Task: estimate the r²SCAN+rVV10, averaged at 300 K result for LiMnSb [F-43m].
Answer: direction-averaged hole mass 1.27 mₑ

Task: estimate the DFT (PBEsol) result for GeSiO4 [Cmmm] (+0.8% biaxial strain in the (001) plane).
Answer: static dielectric constant κ 13

Task: estimate the r2SCAN meta-GGA result for TaWC$_{2}$ [P3m1].
Answer: crystallographic density D$_{x}$ 12.11 g/cm3, ⟨d$_{NN}$⟩ 2.031 Å, lattice parameter a 3.286 Å, cell length c 5.704 Å and average distance from the Ta site to its 4 nearest neighbors 2.073 Å

Q: What does r2SCAN meta-GGA give for Cs2SnBi2 [Ibam]?
A: The crystallographic density D$_{x}$ is 5.26 g/cm3, the energy above the convex hull of competing phases is -9 meV per atom and the cohesive energy is 2.28 eV atom⁻¹.